First-principles data

Sn3P2Se6 (No. 147)
functional: PET-OMAD-S (machine-learned potential)
cell volume V: 288.8 Å³
number of formula units Z: 1
volume per atom: 26.25 Å³

Ca2ZrS4 (No. 62)
functional: r²SCAN+rVV10
cell volume V (Z = 4): 625.8 Å³
volume per atom: 22.35 Å³

Hf3V2 (P3m1)
functional: MACE-MPA-0 (machine-learned potential)
volume of the conventional unit cell (10 atoms): 190.8 Å³

Tl2Cu(SeO3)2 (No. 12)
functional: r²SCAN+U+rVV10
cell volume: 376.2 Å³
number of atoms in the cell: 22
volume per atom: 17.10 Å³